Mo$_2$RhPt$_6$ (C2/m, monoclinic)
functional: DFT-r2SCAN
CIE L*: 87
CIELAB red-green coordinate a*: 0.00
CIE 1976 b* coordinate: 1
chroma C*: 1

Ca$_5$Bi$_3$H (P6$_3$/mcm, hexagonal)
functional: r2SCAN+rVV10
energy above the hull (EAH): 0.0 meV/atom
cohesive energy of the solid: 3.36 eV per atom
density: 5.54 g/cm³
spin-orbit-corrected formation energy per atom: -1.001 eV per atom

UCoGe (P6$_3$/mmc, hexagonal)
functional: MACE-MPA-0 (machine-learned potential)
atomic volume: 16.7 Å^3/atom

Sc$_6$AsPS$_4$ (C2/m, monoclinic)
functional: DFT-r2SCAN
lowest optical phonon frequency at Γ (imaginary shown as negative): 132.2 cm-1